Simulation summary

| Compound | Symmetry | Theory | Result |
|---|---|---|---|
| rhombohedral intermetallic YCuAl2 | #166 | DFT (r2SCAN) | hull distance 18 meV/atom; atomization energy per atom 4.30 eV atom⁻¹; D(E_F) 0.53 per eV per atom; bare Sommerfeld coefficient 5.00 mJ/(mol K²); density ρ 4.79 g cm⁻³ |
| monoclinic palladium germanide (Pd4Ge) | #10 | PBEsol+DMFT | γ_el 3.960 mJ/(mol K²) |
| orthorhombic lanthanum molybdenum nitride (LaMoN3) | #33 | r2SCAN, harmonic | r2SCAN ratio of the top to the bottom of the first phonon gap (1 if gapless) 1.09; phonon zero-point energy computed with the r2SCAN functional 66.3 meV/atom; r2SCAN vibrational entropy at 298 K 106.0 J/(mol K) |
| BaPt2Zn5 | Immm | DFT (r2SCAN) | hull distance 51 meV/atom; atomization energy per atom 3.09 eV atom⁻¹; D(E_F) 0.45 per eV per atom; bare Sommerfeld coefficient 8.56 mJ/(mol K²); density ρ 8.48 g cm⁻³; heat of formation with spin-orbit effects included -0.481 eV atom⁻¹ |
| monoclinic silver zinc iron oxide (Ag2ZnFeO4) | #10 | r2SCAN+U | hull distance 48 meV/atom; D(E_F) 0.46 per eV per atom; bare Sommerfeld coefficient 8.64 mJ/(mol K²); density ρ 6.78 g cm⁻³ |
| tetragonal titanium niobium antimonide (Ti2NbSb) | #123 | PBEsol+DMFT | γ_el 7.832 mJ/(mol K²) |
| monoclinic ordered In0.125Al0.875N | #8 | DFT (r2SCAN) | heat capacity at 50 K and constant volume 1.6 J/(mol K); heat capacity at 100 K and constant volume 7.2 J/(mol K); heat capacity at 200 K and constant volume 20.8 J/(mol K); heat capacity at 298 K and constant volume 31.2 J/(mol K); heat capacity at 600 K and constant volume 43.6 J/(mol K); heat capacity at 1000 K and constant volume 47.4 J/(mol K) |
| orthorhombic intermetallic La2Ni2Zn | #65 | DFT (r2SCAN) | hull distance 7 meV/atom; atomization energy per atom 4.04 eV atom⁻¹; D(E_F) 0.77 per eV per atom; bare Sommerfeld coefficient 9.00 mJ/(mol K²); density ρ 7.15 g cm⁻³ |
| orthorhombic lanthanum copper germanide (La4Cu3Ge) | #25 | DFT (r2SCAN) | hull distance 58 meV/atom; atomization energy per atom 4.26 eV atom⁻¹; D(E_F) 0.83 per eV per atom; bare Sommerfeld coefficient 15.60 mJ/(mol K²); density ρ 6.62 g cm⁻³ |
| monoclinic intermetallic Ta8NbMo2 | #12 | DFT (r2SCAN) | hull distance 11 meV/atom; atomization energy per atom 7.48 eV atom⁻¹; D(E_F) 0.99 per eV per atom; bare Sommerfeld coefficient 25.5 mJ/(mol K²); density ρ 14.91 g cm⁻³; heat of formation with spin-orbit effects included -0.086 eV atom⁻¹ |
| Ca4Ni2CuC5 | C2/m | DFT (r2SCAN) | hull distance 24 meV/atom; atomization energy per atom 5.20 eV atom⁻¹; D(E_F) 0.18 per eV per atom; bare Sommerfeld coefficient 5.0 mJ/(mol K²); density ρ 3.52 g cm⁻³ |
| trigonal strontium tin nitride (Sr9Sn3N2) | #164 | r2SCAN, harmonic | r2SCAN ratio of the top to the bottom of the first phonon gap (1 if gapless) 1.08; phonon zero-point energy computed with the r2SCAN functional 24.3 meV/atom; r2SCAN vibrational entropy at 298 K 595 J/(mol K) |